{"formula": "zircon-type lutetium(III) phosphate", "sg": "I41/amd", "xc": "DFT-r2SCAN", "unit cell volume [Å³]": 275.0, "number of atoms in the cell": 24, "volume per atom [Å³]": 11.46}
{"formula": "intermetallic MnCo5Ga2", "sg": "I4/mmm", "xc": "PET-OMat-S (machine-learned potential)", "unit cell volume (Z = 2) [Å³]": 188.0}
{"formula": "Ba2LaHfO6", "sg": "C2/m", "xc": "OFR2", "unit cell volume [Å³]": 325.7, "number of formula units Z": 2}
{"formula": "lithium nickel bromide Li2NiBr4", "sg": "Cmmm", "xc": "DFT-r2SCAN", "unit cell volume [Å³]": 315.0, "number of atoms in the cell": 14, "volume per atom [Å³]": 22.50}
{"formula": "intermetallic WRu6Ir", "sg": "P-6m2", "xc": "DFT-r2SCAN", "unit cell volume [Å³]": 110.7, "number of formula units Z": 1}
{"formula": "yttrium gallium nitride YGaN2", "sg": "Pna21", "xc": "DFT-r2SCAN", "unit cell volume (Z = 4) [Å³]": 229.0}
{"formula": "Mg4ZnS4Te", "sg": "Imm2", "xc": "PET-MAD-S 1.6 (machine-learned potential)", "unit cell volume [Å³]": 477.9, "number of formula units Z": 2}
{"formula": "magnesium zinc oxide Mg3ZnO4", "sg": "P4/nmm", "xc": "r2SCAN+rVV10", "unit cell volume (16 atoms) [Å³]": 149.5}
{"formula": "intermetallic Ag3RhPt5", "sg": "Fmm2", "xc": "DFT-PBEsol", "unit cell volume (Z = 4) [Å³]": 551.2, "volume per atom [Å³]": 15.31}
{"formula": "Co2NiGe", "sg": "Fm-3m", "xc": "DFT-r2SCAN", "remark": "doubtful", "unit cell volume (16 atoms) [Å³]": 180.1}
{"formula": "Ge5Si7", "sg": "P3m1", "xc": "PET-OMAD-S (machine-learned potential)", "unit cell volume (Z = 1) [Å³]": 252.3}
{"formula": "La2CuZrO6", "sg": "P21/c", "xc": "DFT-r2SCAN", "unit cell volume [Å³]": 268.4, "number of atoms in the cell": 20}
{"formula": "LaSAt", "sg": "C2/m", "xc": "SCAN+rVV10", "unit cell volume [Å³]": 435.4, "number of atoms in the cell": 12}
{"formula": "zincblende SnGe", "xc": "DFT (LDA)", "unit cell volume [Å³]": 221.3, "number of formula units Z": 4}
{"formula": "anti-CdI2-type Ti2O", "sg": "P-3m1", "xc": "DFT-r2SCAN", "unit cell volume [Å³]": 36.32, "number of formula units Z": 1, "volume per atom [Å³]": 12.11}
{"formula": "intermetallic Pd4Cu", "sg": "I4/mmm", "xc": "DFT-r2SCAN", "unit cell volume (10 atoms) [Å³]": 142.8}